Computed values

Formula, Symmetry, System, Method, Remark, Result
Ca3ScAlSb4, Pnma, -, r²SCAN+rVV10, -, magnetic moment 0.00 μB per atom
nickel zinc selenide Ni₅ZnSe, "P4/mmm, #123", -, r²SCAN, -, interband ε2 (3 eV) 9.8; interband ε2 (5 eV) 5.9
palladium selenide Pd₈Se, "I4/mmm, #139", -, r²SCAN, -, mean Bader basin volume (Pd) 15.0 Å³; mean Bader basin volume (Se) 16.3 Å³
Y3HfAl8, R3m, -, r²SCAN, -, absorption of a small sphere in water (400 to 700 nm) 12 μm²/μm³; absorption of a small sphere in water (700 to 1350 nm) 3.4 μm²/μm³
W-Ru-Ir compound W₂RuIr₅, "Amm2, #38", ruthenium-99 Mössbauer spectra, r²SCAN, -, isomer shift against Ru metal (Ru) -0.13 mm/s; quadrupole coupling (Ru) -0.25 mm/s; field gradient Vzz (Ru) -3.28 ×10²¹ V/m²; field gradient's asymmetry (Ru) 0.37
Sr-Ir-Zn compound Sr₂Ir₃Zn₂, "C2/m, #12", -, r²SCAN, -, quadrupole coupling size (Zn) 16.5 MHz; highest NQR line (Zn) 4.38 MHz
titanium manganese boride Ti₂MnB₂, "Immm, #71", -, r²SCAN, -, calculated band gap 0.00 eV
lithium rhenium hydride Li₃ReH₈, "I4̄2m, #121", -, HSE, -, calculated least direct gap 3.94 eV; calculated band gap with spin-orbit coupling 3.92 eV; calculated least direct gap with spin-orbit coupling 3.92 eV
C54 TiGe2, Fddd, (111) surface, r²SCAN, -, surface energy 1.26 J/m²
hafnium scandium nitride Hf₂ScN, "P6₃/mmc, #194", -2.4% uniaxial strain along [11-20], r²SCAN, -, lowest optical phonon at the zone centre (negative if imaginary) 39.20 cm⁻¹
mercury tin arsenide HgSnAs₂, "I4̄2d, #122", (211) face, RPBE, -, surface energy 0.24 J/m²
C₆H₅NO₅S, "P1̄, #2", -, r²SCAN+rVV10, -, field gradient Vzz (N) 2.19 ×10²¹ V/m²; field gradient's asymmetry (N) 0.04; quadrupole coupling size (N) 1.08 MHz; highest NQR line (N) 0.822 MHz; field gradient Vzz (S) 3.04 ×10²¹ V/m²; field gradient's asymmetry (S) 0.34
cesium tin selenide CsSnSe₃, "P1̄, #2", at 300 K, r²SCAN+rVV10, -, cubic forces at classical thermal displacements percent of harmonic 21; four phonon percent of heat carrying phonons scattering 16; tunnelling percent of conductivity 16
MgPb₃S₂SeTe, "I4mm, #107", -0.8% uniaxial strain along [110], MS1, -, median energy of the optical transitions 3.007 eV
SrZn3Sb3, R-3, -, r²SCAN+rVV10, -, quadrupole coupling size (Zn) 3.11 MHz; highest NQR line (Zn) 0.858 MHz; field gradient Vzz (Sb) -10.8 ×10²¹ V/m²; field gradient's asymmetry (Sb) 0.86; quadrupole coupling size (Sb) 142 MHz; highest NQR line (Sb) 38.3 MHz
chromium titanium tin oxide CrTiSnO₆, "P4₂nm, #102", -, r²SCAN+U, -, "sizes of spin moments (with spin-orbit coupling, Cr) 1.77 μB; net spin moment (with spin-orbit coupling) 2.00 μB per formula unit"
cesium manganese plutonium fluoride Cs₂Mn₃PuF₁₂, "C2/m, #12", -, r²SCAN+U, -, "band centre from the Fermi level (filled shells, Pu 5f) -1.61 eV; electrons per atom (filled shells, F 2p) 5.7; band centre from the Fermi level (filled shells, F 2p) -5.21 eV"
Zr2CuAg, P4mm, -, r²SCAN, -, unscreened plasma energy of free electrons 4.60 eV; least unscreened plasma energy over polarisations 4.26 eV; lowest plasmon 13.84 eV; sunlight absorbed by an opaque piece 43 %; daylight through a 10 nm film 16 %; width of hyperbolic range 0.00 eV
YB₃C₃, "Pm3̄n, #223", -, r²SCAN, -, density 4.72 g/cm³; energy above competing phases 313 meV/atom; cohesive energy 6.62 eV/atom
C₂H₉N₅S₇, "P1̄, #2", -, SevenNet-0 (machine-learned potential), doubtful: it includes the strain energy of another functional's geometry, formation energy 0.05 eV per atom
Cu₂ZnGeTe₂S₂, "C2, #5", free holes, HSE06+SOC, -, highest power factor over relaxation time (300 K) 9.9 ×10¹⁰ W/(m K² s); highest power factor over relaxation time (600 K) 36 ×10¹⁰ W/(m K² s); highest power factor over relaxation time (900 K) 63 ×10¹⁰ W/(m K² s)
Pb2ZnS3, C2/m, -, GGA-PBEsol, -, formation energy -0.50 eV per atom
titanium nickel arsenide TiNiAs₂, "Pnma, #62", -, r²SCAN, -, nearest neighbours (Ni–As) 2.37 Å; nearest neighbours (Ti–As) 2.57 Å
La2CoInO6, P21/c, -, r²SCAN+U, -, electron density of states mass 1.9 m_e; effective density of conduction states at 300 K 6.4e+19 per cm³; distance to the next conduction band 0.00 eV; hole mass 5.1 m_e; hole density of states mass 9.6 m_e; effective density of valence states at 300 K 7.5e+20 per cm³
Ca-Ag-In compound CaAg₂In₂, "Fmmm, #69", "zirconium atom occupying a calcium lattice site, 1 in 6", SOGGA11, doubtful: it includes the strain energy of another functional's geometry, substitution energy 1.67 eV
cuspidine (Ca₄Si₂O₇F₂), -, "vacancy on the oxygen sublattice, site 4e at 0.3 0.54 0.84, in the growth that favours it most", r²SCAN with HSE06 band edges, further charges may be stable, formation energy with Fermi level at valence band top (charge +1) -2.22 eV; formation energy with Fermi level at valence band top (charge 0) 1.06 eV
BaGeSe2, Pbcm, -, r²SCAN, -, formation energy -1.28 eV per atom
Mn-Fe compound Mn₅Fe, "Cmmm, #65", -, r²SCAN, -, log moment slope with log volume 0.83; hydrostatic bulk modulus 81.7 GPa
Y(SeO₃)F, "P1̄, #2", -, r²SCAN, -, hole mass (at 8° from the normal to the bc plane) 1.1 m_e; hole mass (at 20° from [011]) 3.2 m_e; hole mass (at 14° from [01−1]) 14 m_e
CaZrIr, P4/nmm, -, r²SCAN, -, wavelength (dip in reflectance) 440 nm; reflectance (dip in reflectance) 30 %
LaAtBr, "Cmcm, #63", -, r²SCAN+rVV10, -, reflectance (450 nm) 13 %; reflectance (550 nm) 13 %; reflectance (633 nm) 18 %; reflectance (650 nm) 18 %
Cs2SnP2, Ibam, -, r²SCAN+SOC, -, valence spin splitting 0.00 meV; valence spin splitting coefficient α 0.00 eV Å; conduction spin splitting 0.00 meV; conduction spin splitting coefficient α 0.00 eV Å